| Crystal | Space group | System | Functional | Remark | Energy of defect formation with the Fermi level at the gap centre [eV] |
|---|---|---|---|---|---|
| TmAgSe2 | P212121 | Tm vacancy, in the growth that favours it most | r²SCAN with HSE06 band edges | further charges may be stable | -0.31 |